According to DFT (r2SCAN), ordered Sc0.5Al0.5N (Pmc2_1, #26) has a conventional cell volume (8 atoms) of 97.12 Å³.
At the MS1 level, AuPdV2 (P4/mmm, #123) shows a unit cell volume of 57.10 Å³ and a number of formula units Z of 1.
At the SevenNet-0 (machine-learned potential) level, AlNi2W (P6_3/mmc, #194) shows a cell volume V (Z = 2) of 105.6 Å³ and a volume per atom of 13.20 Å³.
According to DFT (r2SCAN), IrNi2Y2 (C2/c, #15) has a unit cell volume (Z = 4) of 357.2 Å³ and a volume per atom of 17.86 Å³.